Calculated properties

Formula	Space group	Method	Remark	Formation energy from the elements [eV atom⁻¹]
In5AgS8	F-43m, cubic	DFT-LDA	doubtful: it includes the strain energy of another functional's geometry	-0.63